Computed values

With WC, we obtain for AlSb (aluminum antimonide) (No. 71) a volume of the conventional unit cell of 90.29 Å³ and a number of formula units Z of 2.
Calculations on CaZnIn (C2/m) with r2SCAN+SOC yield a volume of the conventional unit cell (Z = 4) of 284.1 Å³ and a volume per atom of 23.67 Å³.
Calculations on AlB2-type NbB2 (P6/mmm) with MS2 yield a volume of the conventional unit cell of 27.51 Å³ and a number of formula units Z of 1.
With PET-OMat-S (machine-learned potential), we obtain for Al1 Cu2 Ni1 (No. 216) a volume of the conventional unit cell (Z = 4) of 191.3 Å³.
Calculations on Al1 Mg1 N3 Si1 (No. 4) with GGA-PBEsol yield a volume of the conventional unit cell of 127.1 Å³ and a number of atoms in the cell of 12.
With r²SCAN, we obtain for Al1 Hf4 Sn1 (No. 97) a volume of the conventional unit cell (Z = 2) of 253.6 Å³.
With SevenNet-0 (machine-learned potential), we obtain for ordered Si0.5Ge0.5 (No. 40) a volume of the conventional unit cell (16 atoms) of 349.3 Å³.
With GGA-PBEsol, we obtain for Cl1 I3 Mg1 Rb2 (No. 71) a volume of the conventional unit cell (14 atoms) of 526.9 Å³.